Task: estimate the r2SCAN result for anti-Th3P4-type Y₄Sb₃.
Answer: magnetic moment 2.65 μB per formula unit

Q: What does HSE06 give for scheelite zirconium orthogermanate?
A: The magnetic moment is 0.00 μB per formula unit.

Task: estimate the r2SCAN result for Pt₄PdCo₂ (I4mm, #107) (remark: another spin order may be lower).
Answer: magnetic moment 5.71 μB per formula unit

Q: What does r2SCAN give for Pd₃Se₈ (R3̄, #148)?
A: The magnetic moment is 0.00 μB per formula unit.

Q: What does PBEsol give for SrMnO3 (Pm-3m)?
A: The magnetic moment is 0.00 μB per formula unit.

Q: What does r2SCAN give for CuFe₄Nb (F4̄3m, #216)?
A: The magnetic moment is 7.61 μB per formula unit.

Task: estimate the PBEsol result for ReLi₂O₃ (R3̄c, #167) (remark: not the ground state).
Answer: magnetic moment 0.70 μB per formula unit

Q: What does PBE give for Al₂ZnLu₂Eu (I4/mmm, #139)?
A: The magnetic moment is 0.00 μB per formula unit.